Simulation summary

When AgAlTa (No. 129) is calculated with optB86b-vdW, the volume of the unit cell (Z = 2) is 102.6 Å³.

When Ni₅S₂Sn (No. 139) is calculated with r2SCAN+rVV10, the volume of the unit cell is 227.7 Å³, the number of formula units Z is 2 and the volume per atom is 14.23 Å³.

We ran DFT (r2SCAN) on CaCu₂O₄ (No. 88) and found that its volume of the unit cell (Z = 4) is 305.8 Å³ and its volume per atom is 10.92 Å³.

We ran SevenNet-0 (machine-learned potential) on N₄Nb₂TaZr (No. 123) and found that its volume of the unit cell is 92.29 Å³ and its number of atoms in the cell is 8.

We ran B3LYP on KO₂Tl (No. 166) and found that its volume of the unit cell (hexagonal axes) is 194.5 Å³ and its number of atoms in the cell is 12.

We ran HSEsol on BeCo₂O₄ (No. 227) and found that its volume of the unit cell (56 atoms) is 437.4 Å³.

We ran r2SCAN+U on cadmium pyrovanadate (No. 109) and found that its volume of the unit cell (Z = 4) is 502.5 Å³.

When AsTeZr (No. 71) is calculated with DFT (r2SCAN), the volume of the unit cell (12 atoms) is 289.6 Å³.

When CdMgO₆Zn₄ (No. 8) is calculated with SevenNet-l3i5 (machine-learned potential), the volume of the unit cell is 314.0 Å³ and the number of atoms in the cell is 24.

When CuNaSe₄Y₂ (No. 160) is calculated with DFT (r2SCAN), the volume of the unit cell (hexagonal axes) is 583.0 Å³, the number of formula units Z is 3 and the volume per atom is 24.29 Å³.

We ran hybrid DFT (HSE06) on NaFeS2 (I-42d) and found that its volume of the unit cell is 373.7 Å³ and its number of formula units Z is 4.

When CdHf₂N (No. 63) is calculated with OFR2, the volume of the unit cell is 256.8 Å³ and the number of formula units Z is 4.